DFT results

Compound	Symmetry	Theory	Remark	Result
BaTi2AlO6	Cm	MS-PBEl	another spin order may be lower	net magnetic moment per formula unit 1.0 μB
LiCaYMg3N4	Pc	r²SCAN	-	net magnetic moment 0.00 μB per formula unit
CoFe2Ni4Pt5	P1	HSE	another spin order may be lower	net magnetic moment per formula unit 14.80 μB
EuSrAsI	R3m	HSEsol	another spin order may be lower	magnetic moment 7.00 μB/formula unit
CdN16Y7Zr8	P-1	r²SCAN	-	magnetic moment per formula unit 0.00 μB
CdGeK2O4	I-4	r²SCAN	-	magnetic moment per formula unit 0.00 μB
BaGe3Te4	R-3m	r²SCAN+rVV10	-	total spin moment 0.00 μB per formula unit
Cl4CrNa2	C2/c	r²SCAN+U	-	magnetic moment 0.00 μB per formula unit
Ni2O6W	P-1	r²SCAN+U	-	net moment 2.00 μB per formula unit
FIn2O2	Ibca	r²SCAN+rVV10	-	magnetic moment per formula unit 0.00 μB
BaIrO4	Pm	r²SCAN	-	magnetic moment 0.00 μB per formula unit
wurtzite-derived N3PZn2	-	rev-vdW-DF2	-	total magnetic moment 0.00 μB/formula unit